Computed values

r²SCAN shifted to the HSE06 gap predicts that AmF₇K₃ in #8 has a refractive index at 589 nm (at 11° from a) of 1.43, a refractive index at 589 nm (at 25° from c) of 1.45 and a refractive index at 589 nm (along b) of 1.46. r²SCAN shifted to the HSE06 gap predicts that F₇Pu₂Rb in #65 has a refractive index at 589 nm (along a) of 1.49, a refractive index at 589 nm (along b) of 1.49 and a refractive index at 589 nm (along c) of 1.50.